First-principles data

We ran r2SCAN on the (113) surface of Mn6GeSi (P4/mmm) and found that its surface energy per unit area is 1.77 J m⁻².

We ran the bands' velocities (r2SCAN, with PBEsol's spin-orbit correction) on Sc5AsTe5 (C2/m) and found that its ωp (r2SCAN + SOC correction, if any) is 2.97 eV.

We ran r2SCAN on MgGaO(BO3) (Pnma) and found that its hull distance is 0.0 meV per atom, its cohesion energy is 5.74 eV per atom and its mass density is 4.27 g/cm³.

We ran MACE-MPA-0 (machine-learned potential) on PbSi6C (P-42m) (remark: doubtful: it relaxed to a cell whose proportions differ from the given one's by over 8%) and found that its frequency of the lowest Γ-point optical mode (negative values denote imaginary frequencies) is 61.00 cm-1.

When A15 V3Ga (Pm-3n) (keeping the V3Al lattice) is calculated with AM05, the DOS within ~0.2 eV of EF is 1.835 states/eV per atom and the near-EF spin polarization is -2.11 %.

When YF3 (P63cm) is calculated with r2SCAN (remark: has imaginary modes), the largest imaginary phonon frequency is -51 cm-1, the frequency of the highest phonon mode is 505 cm-1 and the highest longitudinal-optic mode frequency at the Brillouin zone centre is 505 cm-1.

We ran r2SCAN + SOC on KBiS2 (R-3m) (remark: The undoped crystal's own electrons and holes change the coefficient by 10 μV/K or more up to 10¹⁸ per cm³ at 900 K, and the second set's often at heavier doping and lower temperature too. Those values hang on the gap, and on giving electrons and holes the same relaxation time. r2SCAN usually makes a gap too narrow. HSE06 gives these bands a gap of 1.54 eV) and found that its σa/τ (undoped, 900 K) is 0.017 ×10¹⁸ per Ω m s and its σc/τ (undoped, 900 K) is 0.00098 ×10¹⁸ per Ω m s.

When C4H16Cl4FeN2 (P21/c) (at p = 1 GPa) is calculated with HSE06+D3(BJ), the largest atomic spin magnetic moment is 3.592 Bohr magnetons.